Calculated properties

RuAl (space group P6₃/mmc) was studied in PBEsol, where its entropy at 298.15 K equals 58.08 J/(mol K).

SrAu2Si2 (space group I4/mmm) (element: Au) was studied in PBEsol, harmonic, where its PBEsol first phonon gap edge ratio (upper/lower, 1 if gapless) equals 1.25, its PBEsol zero-point energy equals 29.2 meV atom⁻¹, its phonon entropy at 298 K calculated with the PBEsol functional equals 191.0 J/(mol K), its average Au vibrational frequency (PBEsol) equals 70 cm⁻¹, its gold mean force constant ⟨F⟩ calculated with PBEsol equals 74 N/m and its single-axis r.m.s. vibration amplitude of gold at 0 K calculated with the PBEsol functional equals 0.0372 Å.

Within PET-OMAD-S (machine-learned potential), Ta₂VN₃ (space group P6̄m2) is found to have an entropy at 298.15 K of 97.62 J/(mol K).

In experiments on Mg (P63/mmc) at ambient pressure, the standard entropy is 32.51 J/(mol K) (298 K). In experiments on Mg (hcp, P63/mmc) at ambient pressure, the linear thermal expansion coefficient is 25.6 10⁻⁶/K (single crystal, in the basal plane, 293 to 373 K) and the heat capacity is 24.91 J/(mol K) (298 K). In experiments on Mg (hexagonal, P63/mmc) at ambient pressure, the linear thermal expansion coefficient is 26 10⁻⁶/K and the Grüneisen parameter is 1.51 (298 K). hcp Mg (space group P6₃/mmc) (at p = 0.5 GPa) was studied in PBEsol, where its lowest optical phonon frequency at Γ (imaginary shown as negative) equals 128.5 cm⁻¹, its average linear thermal expansion coefficient at 300 K equals 21.63 10⁻⁶/K, its CTE perpendicular to c at 300 K equals 19.50 10⁻⁶/K, its thermodynamic Grüneisen parameter γ_th at 300 K equals 1.465, its C_p at 300 K equals 24.37 J/(mol K) and its entropy at 298.15 K equals 31.07 J/(mol K).